First-principles data

TcRb5O4F2 [Amm2, #38]; r2SCAN shifted to the HSE06 gap; calculated E_onset − E_g: 0.49 eV; photon energy hν at the 10 per micron onset of direct absorption: 5.91 eV; linear absorption coefficient (direct transitions, 589 nm): 0.00 per μm; limiting efficiency of a 0.5-micrometre-thick solar cell based on the direct absorption spectrum: 6.7 %
tetragonal tantalum arsenide (001) deposited on tetragonal yttrium disilicide (001); r2SCAN+rVV10; ideal work of separation: 1.42 J/m²; shortest distance across the interface: 2.47 Å; Φ(TaAs) − Φ(YSi2): 0.00349 eV
PdRhCaGe2 [I-4m2, #119]; r2SCAN; electron occupation of the 4d subshell per rhodium atom: 8.5; Rh 4d-band center vs. E_F (occupied states): -2.84 eV; electron occupation of the 4d subshell per palladium atom: 9.3; Pd 4d-band center vs. E_F (occupied states): -3.96 eV; electron occupation of the 4s subshell per germanium atom: 1.5; Ge 4s-band center vs. E_F (occupied states): -9.25 eV
Hf3C2N [I4/mmm, #139]; PET-OMAD-S (machine-learned potential) (remark: without LO-TO splitting); highest Γ-point phonon frequency: 624 cm^-1
InEuN [P4/nmm, #129]; r2SCAN; mean Bader effective charge Q_B of Eu: 1.52 e; mean Bader effective charge Q_B of In: 0.17 e; mean Bader effective charge Q_B of N: -1.68 e
Al2ZrSr2BaO9 [P-3m1, #164]; r2SCAN; formation energy per atom: -3.05 eV/atom
Ru2V3Nb [Cmmm, #65]; r2SCAN; electron occupation of the 4d subshell per niobium atom: 4.5; Nb 4d-band center vs. E_F (occupied states): -2.38 eV; electron occupation of the 3d subshell per vanadium atom: 3.8; V 3d-band center vs. E_F (occupied states): -2.33 eV; electron occupation of the 4d subshell per ruthenium atom: 7.3; Ru 4d-band center vs. E_F (occupied states): -3.38 eV
Ag5Y [F-43m, #216], indium substituting for silver (6-fold site), 1/20 substitution; r2SCAN; cell parameter a: 7.780 Å; mean distance between the dopant and its 6 nearest neighbours: 2.765 Å; relative change in mean atomic volume: 0.959 %